Calculated properties

When orthorhombic MnFe3Al2 (Cmmm) (pressurized to 8 GPa) is calculated with PBEsol+DMFT, the γ_el is 64.20 mJ/(mol K²).
We ran PBEsol+DMFT on the (100) surface of CoNi4Cu5 (C2/m) (6.2 Å film) and found that its γ_el is 135.3 mJ/(mol K²).
When monoclinic Hf4VRuN4 (Cm) is calculated with PBEsol+DMFT, the γ_el is 15.21 mJ/(mol K²).
We ran PBEsol+DMFT on orthorhombic Co5Ni3 (Cmmm) (+0.75% uniaxial deformation along [100]) and found that its γ_el is 165.28 mJ/(mol K²).
We ran PBEsol+DMFT on trigonal NbSn2SSe5 (P3m1) (pressurized to 3 GPa) and found that its γ_el is 7.992 mJ/(mol K²).
When orthorhombic InPd4Bi2Sb (Imm2) is calculated with PBEsol+DMFT, the γ_el is 7.552 mJ/(mol K²).
We ran PBEsol+DMFT on trigonal RhSn4 (P3121) (-1% equibiaxial strain in (11-20)) and found that its γ_el is 4.210 mJ/(mol K²).
When tetragonal Ni5SiSe2 (I4/mmm) is calculated with PBEsol+DMFT, the γ_el is 11.112 mJ/(mol K²).